{"compound": "ZrTi2GeO8", "space_group": "Cmm2", "system": "V_Ti^0 (site 1 of 2), 48-atom cell", "method": "HSE06 hybrid DFT", "calculated max. energy gap near EF [eV]": 1.757, "calculated HOMO-LUMO gap [eV]": 0.280, "total spin moment per cell [μB]": 2, "maximum local spin moment [μB]": 0.773}